DFT results

TaNbSe [P4/nmm, no. 129]
functional: vdW-DF-cx
unit-cell volume (Z = 2): 110.0 Å³

TiSnO$_4$ [I$\bar{4}$m2, no. 119]
functional: rigid-ion Morse (force field)
unit-cell volume (12 atoms): 147.8 Å³

LiMnO$_2$ [Pnnm, no. 58]
functional: r²SCAN+U+rVV10
unit-cell volume (8 atoms): 71.68 Å³

CaBi$_2$SO$_3$ [Cm, no. 8]
functional: r2SCAN meta-GGA
unit-cell volume (Z = 2): 297.8 Å³
volume per atom: 21.27 Å³

Cd$_3$CoS$_4$ [Amm2, no. 38]
functional: GGA-PBE
unit-cell volume (Z = 2): 384.6 Å³
volume per atom: 24.04 Å³

HfZrC2 [R-3m]
functional: GGA-PBEsol
unit-cell volume (hexagonal axes, 12 atoms): 149.6 Å³

SrAu$_4$Sn [F$\bar{4}$3m, no. 216]
functional: r2SCAN meta-GGA
unit-cell volume (24 atoms): 516.1 Å³

β-MoO$_3$ [P2$_1$/c, no. 14]
functional: HSE06 hybrid DFT
unit-cell volume: 220.4 Å³
number of formula units Z: 4